Computed values

r²SCAN gives a (110)-oriented pyrochlore Ru₂Pb₂O₇ surface a surface energy per unit area of 0.83 J/m².
r2SCAN + SOC gives AuYTe₂ (Amm2) (remark: The undoped crystal's own electrons and holes change the coefficient by 10 μV/K or more up to 10²¹ per cm³ at 300 K, up to 10²¹ at 600 K and up to 10²¹ at 900 K, and the second set's often at heavier doping and lower temperature too. Those values, of which some even have their sign reversed, hang on the overlap, and on giving electrons and holes the same relaxation time. r2SCAN can close a real gap. HSE06 gives these bands no gap) an undoped c-axis Seebeck coefficient at 300 K of 2 uV/K, an undoped c-axis Seebeck coefficient at 600 K of 9 uV/K and an undoped c-axis Seebeck coefficient at 900 K of 43 uV/K.
BEEF-vdW predicts that InCu₄Au (F-43m) has a mean atomic volume of 15.1 Å3/atom.
r²SCAN gives wurtz-kesterite ZnAg₂SiS₄ an electron polaron coupling constant α of 0.540, an electron polaron binding energy of 19 meV, a polaronic electron mass of 0.25 m0, a valence-band Fröhlich constant of 1.10, a stabilisation energy of the hole polaron of 39 meV and a hole effective mass including the polaron correction of 1.1 m0.
r²SCAN predicts that PdTa₃ (Cmmm) has a C11 of 244 GPa, a C12 of 181 GPa, a C13 of 186 GPa, a C22 of 274 GPa, a C23 of 147 GPa and a C33 of 330 GPa.
DD-r2SCANH with spin-orbit coupling gives ordered Ga₁.₅Al₀.₅O₃ (P-1) a DD-r²SCANH Eg(min. direct) − Eg(fundamental) of 0.02 eV.
r²SCAN gives Nb₂Ti₃Sr₄O₁₅ (R-3m) a valence-band hole effective mass within the ab plane of 2.1 m0 and a c-axis hole effective mass of 2.6 m0.
SevenNet-l3i5 (machine-learned potential) predicts that a (010)-oriented SnNiCuAg surface (Ama2) (13.4 Å film) has a surface energy per unit area of 0.71 J/m².
r2SCAN+rVV10 predicts that Cmcm Gd3NbO7(100) on F-43m CdS(110) has a shortest nearest-neighbour distance across the interface of 2.20 Å.
r²SCAN predicts that Cu2Al2SeS3 (C2) (remark: signs depend on the cell's orientation) has an e14 of -0.03 C/m2, an e16 of 0.08 C/m2, an e21 of 0.08 C/m2, an e22 of -0.05 C/m2, an e23 of -0.13 C/m2 and an e25 of -0.06 C/m2.
r²SCAN gives Rh₄NiCo (C2/m) a free-carrier plasma frequency of 3.23 eV, a root-mean-square Fermi velocity of 2.00 ×10⁵ m/s, a ρ0 × λ of 10.8 ×10⁻¹⁶ Ω m², an ωp,min of 2.19 eV, a maximum plasma frequency of 4.19 eV and an electrical resistivity times electron mean free path (ρ·λ) for transport along the best axis of 6.95 ×10⁻¹⁶ Ω m².
r2SCAN+rVV10 gives Bi₃AlInCu₃ (P3m1) a density ρ of 8.86 g/cm³, a formation energy with respect to competing phases of 302 meV atom⁻¹, a cohesive energy (E_coh) of 3.11 eV atom⁻¹ and an electronic density of states at the Fermi level N(EF) of 0.43 per eV per atom.
SOGGA11 gives a vanadium-on-Sn substitution in magnesium tin nitride (MgSnN₂) (Pna2₁) (1 in 8) an energy of substitution of -1.50 eV.
r²SCAN predicts that ZrSc₃N₃ (C2/m) has a heat of formation of -1.84 eV atom⁻¹.
r2SCAN+rVV10 predicts that melt-quenched amorphous Zr₀.₆₅Ba₀.₁₉Ti₀.₁₆O₁.₈₁ (remark: a learned potential made the glass; this method failed its lab check; its conductivities tend to be low) has a κAF(300 K) of 0.823 W m⁻¹ K⁻¹ and a coefficient of thermal diffusivity at 300 K of 0.357 mm²/s.
PBEsol gives BaTaN2 (R-3m) a lowest ω_opt(Γ) (< 0 if imaginary) of 70.69 cm-1.
r2SCAN+rVV10 predicts that PtRhSb (Pnma) (remark: with spin-orbit coupling) has a formation energy with respect to competing phases of 67 meV atom⁻¹.
PET-OMAD-S (machine-learned potential) predicts that Cu2HgSnSe3Te (Cm) (-1.5% biaxial strain in the (010) plane, other dimensions held) has a lowest ω_opt(Γ) (< 0 if imaginary) of 27.84 cm-1.
r²SCAN gives Pt₅MnP (P4/mmm) (remark: metallic, and in good metals electrons carry most of the heat) a B/G of 2.92, a longitudinal sound velocity of 4.46 km/s, a sound velocity vT (shear mode) of 2.16 km/s, an average sound velocity of 2.43 km/s, a Debye characteristic temperature of 293 K and a minimum lattice thermal conductivity κ_min of 0.80 W m⁻¹ K⁻¹.
rVV10 gives TiSc₄Mg₃ (P4/mmm) (remark: doubtful: it includes the strain energy of another functional's geometry) a heat of formation of 0.00 eV atom⁻¹.
r²SCAN predicts that Ga₂Pt₉Ta (P4/mmm) has a C11 of 340 GPa, a C12 of 199 GPa, a C13 of 199 GPa, a C33 of 329 GPa, a C44 of 98.1 GPa and a C66 of 107 GPa.
HSE06 gives Na₃AlB₂O₆ (P-3m1) a theoretical smallest direct band-gap energy Eg,dir of 4.62 eV and a theoretical Eg (with SOC) of 4.62 eV.
r²SCAN predicts that RuNi₃Ge₂ (Pmc2₁) has an intensity reflection coefficient at 450 nm of 50 %, an intensity reflection coefficient at 550 nm of 52 %, an intensity reflection coefficient at 633 nm of 54 % and an intensity reflection coefficient at 650 nm of 54 %.
r²SCAN predicts that ScMgRbF₆ (Imma) has an energy above the convex hull of 21 meV atom⁻¹, a cohesive energy (E_coh) of 5.17 eV atom⁻¹ and a density ρ of 3.07 g/cm³.
r²SCAN predicts that PdCo₂Zr (P4/mmm) has a heat of formation of -0.26 eV atom⁻¹.
r²SCAN gives UY₃S₆ (P2₁/m) a first-neighbor distance r(Y–S) of 2.66 Å and a first-neighbor distance r(U–S) of 2.88 Å.
r²SCAN gives B1 yttrium monoantimonide a bulk modulus of 64 GPa. In the lab, it shows a bulk modulus of 66 GPa (NaCl type).
r2SCAN+rVV10 gives Cd₂Ca₂Sb₃ (C2/m) a mean Ca Bader volume of 15.3 Å3, a mean Cd Bader volume of 23.6 Å3 and a mean Sb Bader volume of 40.5 Å3.
r2SCAN shifted to the HSE06 gap gives Au₂NaF₇ (C2/c) a RI at 589 nm (5° from the c axis) of 1.53, a b-axis refractive index at 589 nm of 1.69 and a RI at 589 nm (almost normal to the bc plane) of 1.77.
r²SCAN predicts that Ca3Hg2 (P4/mbm) has a C11 of 45.4 GPa, a C12 of 28.3 GPa, a C13 of 30.6 GPa, a C33 of 40.0 GPa, a C44 of 20.4 GPa and a C66 of 8.4 GPa.
r2SCAN + SOC predicts that K₃ClF₆ (P2₁/c) has a valence-band spin splitting of 0.00 meV, a VB spin-splitting coefficient α of 0.00 eV Å, a conduction-electron spin splitting of 0.00 meV and a conduction-band spin-splitting coefficient α of 0.00 eV Å.
r2SCAN+rVV10 predicts that Cd₃CaCs₄Br₁₂ (Im-3m) has a Cs-site Vzz of 0.71 ×10²¹ V/m², a Cs quadrupolar asymmetry parameter ηQ of 0.00, a Cs NQCC (absolute value) of 0.059 MHz, a highest Cs NQR frequency of 0.013 MHz, a Ca-site Vzz of 0.00 ×10²¹ V/m² and a Cd-site Vzz of -1.92 ×10²¹ V/m².